Calculated properties

DFT-PBEsol run on tetragonal Ca2MnCoO6 [No. 123] (remark: another spin order may be lower) finished: magnetic moment = 4.74 μB/formula unit
DFT-PBEsol run on monoclinic NaGaI3Cl [No. 14] finished: magnetic moment = 0.00 μB/formula unit
DFT (r2SCAN) run on tetragonal VCo4Zn3 [No. 139] finished: magnetic moment = 0.00 μB/formula unit
r²SCAN+rVV10 run on tetragonal potassium tetrachlorogallate [No. 82] finished: magnetic moment = 0.00 μB/formula unit
DFT (r2SCAN) run on trigonal PbReO4Cl [No. 156] finished: magnetic moment = 0.00 μB/formula unit
r²SCAN+rVV10 run on rhombohedral Cs2AgAlF6 [No. 166] finished: magnetic moment = 0.00 μB/formula unit
DFT (r2SCAN) run on monoclinic Sc2V2O7 [No. 12] finished: magnetic moment = 2.00 μB/formula unit
r²SCAN+rVV10 run on triclinic BiSnCl5 [No. 2] finished: magnetic moment = 0.00 μB/formula unit
optB86b-vdW run on SrMn2Si2 [Fmmm] (remark: doubtful: the result may owe much to the strain of another method's geometry; another spin order may be lower) finished: magnetic moment = 5.79 μB/formula unit
PBE+U run on orthorhombic V3FeO4F4 [No. 40] (remark: another spin order may be lower) finished: magnetic moment = 3.0 μB/formula unit
DFT (r2SCAN) run on orthorhombic Sc3In5 [No. 65] finished: magnetic moment = 0.00 μB/formula unit
DFT (r2SCAN) run on rhombohedral Ba4Bi3ReO12 [No. 161] finished: magnetic moment = 0.00 μB/formula unit